First-principles data

Within r2SCAN, Sr2Au3ZnIn4 in P-4m2 is found to have a hull distance of 33 meV/atom, a cohesive energy E_c of 3.05 eV/atom, a density of states at the Fermi level of 0.44 per eV per atom, a bare electronic specific heat coefficient γ of 10.3 mJ/(mol K²), a density of 8.69 g/cc and a DFT+SOC formation energy of -0.572 eV/atom.
Within r2SCAN, GaNi₃Mg₂ in No. 194 is found to have a hull distance of 0.0 meV/atom, a cohesive energy E_c of 3.69 eV/atom, a density of states at the Fermi level of 0.45 per eV per atom, a bare electronic specific heat coefficient γ of 6.42 mJ/(mol K²) and a density of 6.04 g/cc.
Within r2SCAN, AlFeMo in No. 107 is found to have a hull distance of 128 meV/atom, a cohesive energy E_c of 4.75 eV/atom, a density of states at the Fermi level of 0.45 per eV per atom, a bare electronic specific heat coefficient γ of 3.15 mJ/(mol K²) and a density of 7.35 g/cc.
Co2RuInC in P4/mmm was studied in r2SCAN, where its hull distance equals 128 meV/atom, its cohesive energy E_c equals 5.09 eV/atom, its density of states at the Fermi level equals 0.36 per eV per atom, its bare electronic specific heat coefficient γ equals 4.25 mJ/(mol K²) and its density equals 9.49 g/cc.
Within r2SCAN, Ti₅ZnN₆ in No. 12 is found to have a hull distance of 56 meV/atom, a cohesive energy E_c of 6.08 eV/atom, a density of states at the Fermi level of 0.36 per eV per atom, a bare electronic specific heat coefficient γ of 10.1 mJ/(mol K²) and a density of 5.64 g/cc.
Within r2SCAN, MnTaSi in No. 62 is found to have a hull distance of 0.0 meV/atom, a cohesive energy E_c of 5.86 eV/atom, a density of states at the Fermi level of 0.25 per eV per atom, a bare electronic specific heat coefficient γ of 1.77 mJ/(mol K²), a density of 10.53 g/cc and a DFT+SOC formation energy of -0.581 eV/atom.
Fe2Rh5Ir2 in P-1 was studied in r2SCAN, where its hull distance equals 65 meV/atom, its cohesive energy E_c equals 5.70 eV/atom, its density of states at the Fermi level equals 1.05 per eV per atom, its bare electronic specific heat coefficient γ equals 22.32 mJ/(mol K²), its density equals 13.73 g/cc and its DFT+SOC formation energy equals -0.062 eV/atom.
Within r2SCAN, FeNb₃ in No. 11 is found to have a hull distance of 148 meV/atom, a cohesive energy E_c of 5.86 eV/atom, a density of states at the Fermi level of 0.74 per eV per atom, a bare electronic specific heat coefficient γ of 7.00 mJ/(mol K²) and a density of 8.39 g/cc.
Within r2SCAN, In₂Ag₂Mg in No. 59 is found to have a hull distance of 1 meV/atom, a cohesive energy E_c of 2.58 eV/atom, a density of states at the Fermi level of 0.27 per eV per atom, a bare electronic specific heat coefficient γ of 3.15 mJ/(mol K²) and a density of 7.28 g/cc.
Within r2SCAN, GaPdSc in No. 189 is found to have a hull distance of 0.0 meV/atom, a cohesive energy E_c of 4.55 eV/atom, a density of states at the Fermi level of 0.67 per eV per atom, a bare electronic specific heat coefficient γ of 4.74 mJ/(mol K²) and a density of 7.13 g/cc.
Within r2SCAN, Pt₂Ni₃Mn₂ in No. 12 is found to have a hull distance of 103 meV/atom, a cohesive energy E_c of 4.87 eV/atom, a density of states at the Fermi level of 0.73 per eV per atom, a bare electronic specific heat coefficient γ of 12.11 mJ/(mol K²), a density of 12.44 g/cc and a DFT+SOC formation energy of -0.325 eV/atom.
Ti8Ni3Ag in P4/mmm was studied in r2SCAN, where its hull distance equals 0.0 meV/atom, its cohesive energy E_c equals 4.75 eV/atom, its density of states at the Fermi level equals 0.62 per eV per atom, its bare electronic specific heat coefficient γ equals 17.6 mJ/(mol K²) and its density equals 6.10 g/cc.
Pd₂TiMg in No. 123 was studied in r2SCAN, where its hull distance equals 14 meV/atom, its cohesive energy E_c equals 4.27 eV/atom, its density of states at the Fermi level equals 0.82 per eV per atom, its bare electronic specific heat coefficient γ equals 7.72 mJ/(mol K²) and its density equals 7.39 g/cc.
Within r2SCAN, GaCuCaSr in No. 38 is found to have a hull distance of 47 meV/atom, a cohesive energy E_c of 2.92 eV/atom, a density of states at the Fermi level of 0.70 per eV per atom, a bare electronic specific heat coefficient γ of 6.60 mJ/(mol K²) and a density of 3.94 g/cc.
AgSc₅ in No. 8 was studied in r2SCAN, where its hull distance equals 68 meV/atom, its cohesive energy E_c equals 3.86 eV/atom, its density of states at the Fermi level equals 0.72 per eV per atom, its bare electronic specific heat coefficient γ equals 10.20 mJ/(mol K²) and its density equals 3.94 g/cc.
Ba2SrPt4Sb3 in P-4m2 was studied in r2SCAN+rVV10, where its hull distance equals 101 meV/atom, its cohesive energy E_c equals 4.83 eV/atom, its density of states at the Fermi level equals 0.42 per eV per atom, its bare electronic specific heat coefficient γ equals 9.9 mJ/(mol K²), its density equals 9.97 g/cc and its DFT+SOC formation energy equals -0.865 eV/atom.
Ga₃IrLa₃ in No. 12 was studied in r2SCAN, where its hull distance equals 55 meV/atom, its cohesive energy E_c equals 4.66 eV/atom, its density of states at the Fermi level equals 0.79 per eV per atom, its bare electronic specific heat coefficient γ equals 13.09 mJ/(mol K²), its density equals 7.71 g/cc and its DFT+SOC formation energy equals -0.741 eV/atom.
AuPt₃ in No. 166 was studied in r2SCAN, where its hull distance equals 30 meV/atom, its cohesive energy E_c equals 5.09 eV/atom, its density of states at the Fermi level equals 1.26 per eV per atom, its bare electronic specific heat coefficient γ equals 11.88 mJ/(mol K²), its density equals 20.56 g/cc and its DFT+SOC formation energy equals 0.021 eV/atom.
Within r2SCAN+rVV10, Y₅Sb₄Te in No. 87 is found to have a hull distance of 0.0 meV/atom, a cohesive energy E_c of 5.02 eV/atom, a density of states at the Fermi level of 0.21 per eV per atom, a bare electronic specific heat coefficient γ of 5.1 mJ/(mol K²), a density of 5.98 g/cc and a DFT+SOC formation energy of -1.477 eV/atom.
Mg5FeRh6 in Immm was studied in r2SCAN, where its hull distance equals 4 meV/atom, its cohesive energy E_c equals 4.27 eV/atom, its density of states at the Fermi level equals 0.46 per eV per atom, its bare electronic specific heat coefficient γ equals 13.1 mJ/(mol K²) and its density equals 7.61 g/cc.
SnGaSr₂Se₅ in No. 36 was studied in r2SCAN+rVV10, where its hull distance equals 37 meV/atom, its cohesive energy E_c equals 4.02 eV/atom, its density of states at the Fermi level equals 0.39 per eV per atom, its bare electronic specific heat coefficient γ equals 8.28 mJ/(mol K²), its density equals 5.28 g/cc and its DFT+SOC formation energy equals -1.363 eV/atom.
ZrAu2Zn3 in P6/mmm was studied in r2SCAN, where its hull distance equals 35 meV/atom, its cohesive energy E_c equals 3.16 eV/atom, its density of states at the Fermi level equals 0.33 per eV per atom, its bare electronic specific heat coefficient γ equals 4.62 mJ/(mol K²), its density equals 11.2 g/cc and its DFT+SOC formation energy equals -0.359 eV/atom.
Within r2SCAN+rVV10, InZr4Te8 in R-3m is found to have a hull distance of 25 meV/atom, a cohesive energy E_c of 4.54 eV/atom, a density of states at the Fermi level of 0.35 per eV per atom, a bare electronic specific heat coefficient γ of 10.7 mJ/(mol K²), a density of 5.87 g/cc and a DFT+SOC formation energy of -0.945 eV/atom.
Zn₆ScY₂ in No. 191 was studied in r2SCAN, where its hull distance equals 31 meV/atom, its cohesive energy E_c equals 2.76 eV/atom, its density of states at the Fermi level equals 0.56 per eV per atom, its bare electronic specific heat coefficient γ equals 11.88 mJ/(mol K²) and its density equals 5.96 g/cc.